We ran GGA-PBEsol on Pt4Ag (R-3m) and found that its conventional cell volume (hexagonal axes) is 228.9 Å³ and its number of atoms in the cell is 15.

When rhombohedral HgPb$_4$STe$_4$ (#160) is calculated with GGA-PBEsol, the conventional cell volume (hexagonal axes, 30 atoms) is 1202 Å³.

We ran GGA-PBE on rhombohedral AlGa$_2$InAs$_4$ (#160) and found that its unit cell volume (hexagonal axes, 24 atoms) is 603.3 Å³.

We ran r2SCAN+D4 on α-lithium iodate and found that its unit cell volume is 130.6 Å³ and its number of formula units Z is 2.

When Mg8InTe6Se3 (P1) is calculated with HSEsol, the volume of the unit cell (Z = 2) is 1111 Å³.

We ran GGA-PBEsol on hexagonal tin dioxide (#181) and found that its unit cell volume (Z = 3) is 204.0 Å³ and its volume per atom is 22.67 Å³.

When MgLaCo2P2 (P-3m1) is calculated with SevenNet-l3i5 (machine-learned potential), the unit cell volume is 94.44 Å³, the number of formula units Z is 1 and the volume per atom is 15.74 Å³.

When tetragonal TiTaSi (#139) is calculated with PET-OMat-S (machine-learned potential), the unit cell volume is 188.5 Å³ and the number of formula units Z is 4.

We ran GGA-PBE on monoclinic MgGeZn$_2$O$_4$ (#8) and found that its unit-cell volume (Z = 2) is 204.6 Å³.

We ran BEEF-vdW on ScRhPtSn (I-4m2) and found that its unit-cell volume is 139.6 Å³, its number of atoms in the cell is 8 and its volume per atom is 17.45 Å³.

When monoclinic PuK$_3$Cs$_2$O$_6$ (#12) is calculated with r2SCAN+U, the volume of the conventional unit cell is 500.9 Å³ and the number of formula units Z is 2.

We ran HSE06 on orthorhombic Zn$_2$Ba$_3$Ge$_2$ (#71) and found that its unit cell volume is 441.0 Å³ and its number of atoms in the cell is 14.

We ran GGA-PBEsol on tetragonal Zn$_2$RuSc$_2$ (#139) and found that its cell volume is 165.2 Å³, its number of atoms in the cell is 10 and its volume per atom is 16.52 Å³.

We ran r2SCAN+D4 on Nb4S9 (R3m) and found that its conventional cell volume (hexagonal axes, Z = 3) is 894.3 Å³.

When monoclinic Hf$_2$GeSi$_3$N$_8$ (#6) is calculated with MACE-MPA-0 (machine-learned potential), the unit cell volume (14 atoms) is 178.5 Å³.

We ran LDA on PtCu3 (R-3m) and found that its unit cell volume (hexagonal axes) is 145.2 Å³ and its number of formula units Z is 3.

We ran SevenNet-l3i5 (machine-learned potential) on orthorhombic Pu$_2$SOF$_2$ (#23) and found that its unit cell volume is 408.4 Å³ and its number of formula units Z is 4.

We ran r2SCANh on triclinic Al$_7$GaLa$_7$PbO$_{24}$ (#1) and found that its cell volume (80 atoms) is 877.6 Å³ and its volume per atom is 10.97 Å³.

We ran PET-MAD-S 1.6+D3(BJ) (machine-learned potential) on monoclinic C$_7$Cl$_5$N (#7) and found that its unit cell volume (Z = 2) is 478.1 Å³.

We ran r²SCAN on FeSiB (Pnnm) and found that its cell volume V (12 atoms) is 130.2 Å³.

We ran r²SCAN on TaMoCrC (P21/c) and found that its conventional cell volume is 200.3 Å³ and its number of formula units Z is 4.

We ran GGA-PBEsol on hexagonal ordered Sr$_{0.5}$Ca$_{0.5}$O (#187) and found that its unit cell volume is 60.34 Å³ and its number of atoms in the cell is 4.

We ran r2SCAN+U on KTiF4 (Pnma) and found that its volume of the conventional unit cell (48 atoms) is 743.5 Å³.

When tetragonal GaLi$_2$BO$_4$ (#82) is calculated with r²SCAN, the conventional cell volume (Z = 2) is 142.1 Å³.

We ran rev-vdW-DF2 on monoclinic AlIn$_2$PAs$_2$ (#8) and found that its volume of the unit cell is 311.3 Å³ and its number of atoms in the cell is 12.

We ran PET-OMat-S (machine-learned potential) on cubic In$_2$Ir (#225) and found that its cell volume V is 265.0 Å³ and its number of atoms in the cell is 12.

When Ba2Ru3O8 (C2/m) is calculated with r²SCAN, the conventional cell volume (26 atoms) is 389.0 Å³.

We ran EAM (force field) on rhombohedral FePd (#166) and found that its conventional cell volume (hexagonal axes, Z = 3) is 79.69 Å³.

When delafossite cuprous ferrite (#166) is calculated with r2SCAN+rVV10, the conventional cell volume (hexagonal axes) is 134.7 Å³ and the number of formula units Z is 3.

We ran r2SCAN+D3(BJ) on orthorhombic CuOI (#33) and found that its cell volume is 1202 Å³ and its number of atoms in the cell is 48.

We ran MACE-MPA-0 (machine-learned potential) on B2 ruthenium aluminide and found that its unit cell volume (Z = 1) is 27.25 Å³.

When Li3Sc4Pd3 (P4/mmm) is calculated with GGA-PBE, the volume of the conventional unit cell is 191.3 Å³ and the number of atoms in the cell is 10.